| Crystal | Space group | Functional | Result |
|---|---|---|---|
| trigonal AlScN2 | #156 | PET-MAD-S 1.6 (machine-learned potential) | unit-cell volume (4 atoms) 49.50 Å³ |
| tetragonal Al5Cu3Pt2 | #123 | MACE-MPA-0 (machine-learned potential) | unit cell volume 138.1 Å³; number of formula units Z 1; volume per atom 13.81 Å³ |